## TbMn6Sn6 (P6/mmm), 119Sn Mössbauer spectrum
r2SCAN results
average isomer shift relative to CaSnO3 or SnO2: 1.93 mm/s